Computed values

IrRhNb2 (space group #123) was studied in r²SCAN, where its average net Bader charge per Nb atom equals 1.14 e, its average net Bader charge per Rh atom equals -0.89 e and its average net Bader charge per Ir atom equals -1.38 e. Within r²SCAN, Ni2Ir (space group I4/mmm) is found to have a mean atomic volume of 12.0 Å^3/atom. yttrium sulfide (Y2S3) (space group #12) (lattice parameters set to Sc2S3 values) was studied in HSE06 (remark: without LO-TO splitting), where its highest phonon wavenumber at q = 0 (without LO–TO splitting) equals 394 1/cm. the Ni3MgO4(001) surface (space group #139) was studied in r²SCAN+U, where its specific surface energy equals 1.13 J m⁻².